First-principles data

formula	space group	case	functional	remark	result
trigonal Bi2CaO6	P-31m, #162	-	HSE06+BSE	doubtful: the reference from which the result counts may be unsound	binding energy of the lowest direct exciton 0.506 eV
orthorhombic Al4NP3	Amm2, #38	+1.5% biaxial strain in the (001) plane	DFT (PBEsol)	-	longest distance from N to its first shell of neighbours 2.130 Å; strain normal to the (001) plane -1.768 %